Simulation summary

We ran PBEsol+DMFT on rhombohedral Ni₂PtTe₆ (space group R3̄, #148) and found that its electronic specific heat coefficient Cel/T is 11.889 mJ/(mol K²).

We ran PBEsol+DMFT on hexagonal VP (space group P6̄m2, #187) and found that its electronic specific heat coefficient Cel/T is 1.600 mJ/(mol K²).

We ran PBEsol+DMFT on cubic TiCuCoAl (space group F4̄3m, #216) and found that its electronic specific heat coefficient Cel/T is 11.156 mJ/(mol K²).

When tetragonal Zr₄NiCo (space group I422, #97) is calculated with PBEsol+DMFT, the electronic specific heat coefficient Cel/T is 18.138 mJ/(mol K²).

We ran PBEsol+DMFT on HfTiLi2 (space group P4mm) (on the lattice of HfTiAg2) and found that its electronic specific heat coefficient Cel/T is 8.932 mJ/(mol K²).

When tetragonal MoCoRhGa (space group P4/mmm, #123) ((2+2) SL) is calculated with PBEsol+DMFT, the electronic specific heat coefficient Cel/T is 17.436 mJ/(mol K²).

When tetragonal VIr₃Al₂ (space group P4/mmm, #123) is calculated with PBEsol+DMFT, the electronic specific heat coefficient Cel/T is 7.056 mJ/(mol K²).

When Nb2V2CN3 (space group P3m1) is calculated with PBEsol+DMFT, the electronic specific heat coefficient Cel/T is 8.384 mJ/(mol K²).

When an orthorhombic BaVS₃(110) slab (film thickness 11.5 Å) is calculated with PBEsol+DMFT, the electronic specific heat coefficient Cel/T is 26.325 mJ/(mol K²).

We ran PBEsol+DMFT on tetragonal IrRuGe₄ (space group P4/mmm, #123) and found that its electronic specific heat coefficient Cel/T is 10.698 mJ/(mol K²).

When a 2D slab of Co₂AsTe₂ (bilayer, 180° twist, Te on top of Co) is calculated with PBEsol+DMFT, the electronic specific heat coefficient Cel/T is 9.025 mJ/(mol K²).

When monoclinic PdCuBr₆ (space group C2/m, #12) is calculated with PBEsol+DMFT, the electronic specific heat coefficient Cel/T is 10.272 mJ/(mol K²).

When TaTiMn (space group Imma) is calculated with PBEsol+DMFT, the electronic specific heat coefficient Cel/T is 6.654 mJ/(mol K²).

We ran PBEsol+DMFT on orthorhombic IrAgPtNiAl₄ (space group Pmmm, #47) and found that its electronic specific heat coefficient Cel/T is 5.672 mJ/(mol K²).

When tetragonal Ta₄V₃W (space group P4/mmm, #123) is calculated with PBEsol+DMFT, the electronic specific heat coefficient Cel/T is 35.696 mJ/(mol K²).

When rhombohedral TiSn₂Se₆ (space group R3̄, #148) (keeping the TiSn₂S₆ lattice) is calculated with PBEsol+DMFT (remark: doubtful: differences from other cells or methods may come from unequal k-meshes, smearings or other settings), the electronic specific heat coefficient Cel/T is 4.752 mJ/(mol K²).